DFT results

## V7Pt [Im-3m, #229]
PBEsol results
unit-cell volume (16 atoms): 209.2 Å³

## SrCaBr2F2 [Pmma, #51]
HSE06 results
unit-cell volume: 271.3 Å³
number of formula units Z: 2

## PbAtI [Cm, #8]
LDA results
unit-cell volume (24 atoms): 968.5 Å³

## BaCaTi2O6 [Amm2, #38]
rigid-ion Morse (force field) results
remark: doubtful
unit-cell volume: 242.3 Å³
number of formula units Z: 2
volume per atom: 12.11 Å³

## MgBe2Se3 [Cmc21, #36]
r2SCAN results
unit-cell volume (Z = 4): 476.6 Å³

## tantalum pentachloride [C2/m, #12]
r2SCAN0 results
unit-cell volume (Z = 12): 2080 Å³

## Dy2SiTe [R-3m, #166]
PBEsol results
unit-cell volume (hexagonal axes): 312.5 Å³
number of atoms in the cell: 12

## K4(CO3)2·3H2O [C2/c, #15]
r2SCAN results
unit-cell volume (Z = 4): 988.7 Å³

## Si11C [P3m1]
optPBE-vdW results
unit-cell volume (Z = 1): 227.3 Å³
volume per atom: 18.94 Å³

## Mg3Y2Au2 [Cmmm]
r2SCAN results
unit-cell volume: 337.1 Å³
number of formula units Z: 2

## Li2LaPd2 [Fmmm]
SOGGA results
unit-cell volume: 375.6 Å³
number of formula units Z: 4

## RbMnZnAs2 [P42/mmc, #131]
r2SCAN results
unit-cell volume: 245.8 Å³
number of formula units Z: 2

## Si3C2 [R3m, #160]
GFN1-xTB (tight binding) results
unit-cell volume (hexagonal axes, Z = 6): 392.8 Å³

## EuCdGeS4 [Ama2]
AM05 results
unit-cell volume (Z = 4): 650.4 Å³

## ZrHfPb2 [Pmma, #51]
PET-OMat-S (machine-learned potential) results
unit-cell volume: 192.7 Å³
number of formula units Z: 2

## Cs2NaZnF6 [Fm-3m]
WC results
unit-cell volume: 656.8 Å³
number of atoms in the cell: 40
volume per atom: 16.42 Å³

## TlLaHf2S6 [C2/m, #12]
r2SCAN results
unit-cell volume (20 atoms): 594.4 Å³

## CsRbAgAuCl6 [F-43m, #216]
MACE-MPA-0 (machine-learned potential) results
unit-cell volume: 1117 Å³
number of atoms in the cell: 40

## Rb2NaRhBr6 [P-3m1, #164]
r2SCAN+rVV10 results
unit-cell volume (10 atoms): 313.6 Å³

## O'3-NaNiO2 [C2/m]
r2SCAN results
unit-cell volume (8 atoms): 77.95 Å³

## La15Ni8O32 [Cm]
r2SCAN+U results
unit-cell volume: 1488 Å³
number of atoms in the cell: 110

## GaBN2 [P3m1]
SCAN results
unit-cell volume: 35.25 Å³
number of atoms in the cell: 4

## ZrSiAs [P4/nmm, #129]
PBE results
unit-cell volume: 109.4 Å³
number of formula units Z: 2
volume per atom: 18.23 Å³

## Sc4AsSe3 [Cmmm, #65]
SevenNet-l3i5 (machine-learned potential) results
unit-cell volume: 329.3 Å³
number of atoms in the cell: 16

## NiSn [Pmmn, #59]
PET-MAD-S 1.6 (machine-learned potential) results
unit-cell volume: 66.01 Å³
number of atoms in the cell: 4

## CaBiO2I [Cmcm, #63]
PBEsol results
unit-cell volume (Z = 4): 420.3 Å³

## Zn3Ga2 [P-3m1]
r2SCAN results
unit-cell volume (Z = 1): 86.94 Å³
volume per atom: 17.39 Å³

## Ni3Cu3Ga2 [Pmmm]
r2SCAN+rVV10 results
unit-cell volume (Z = 1): 90.97 Å³

## NbW3Se6Te2 [P-6m2, #187]
r2SCAN+D3(BJ) results
unit-cell volume: 263.0 Å³
number of formula units Z: 1

## CaAg2SiS3Se [P1, #1]
PBEsol results
unit-cell volume (8 atoms): 169.3 Å³
volume per atom: 21.17 Å³

## CaMgS2 [R-3m]
PBEsol results
unit-cell volume (hexagonal axes): 237.5 Å³
number of atoms in the cell: 12

## CrAlB4 [Immm]
r2SCAN results
unit-cell volume (12 atoms): 97.08 Å³